When Fe substituting for Nb in WNbS4 (P-6m2) (1 in 4) is calculated with r²SCAN+D3(BJ), the unit-cell edge length a is 3.208 Å, the length of lattice vector c is 12.22 Å, the ⟨d⟩ from the doped site to its 6 NNs is 2.321 Å and the ΔV_atom/V_atom is -2.571 %.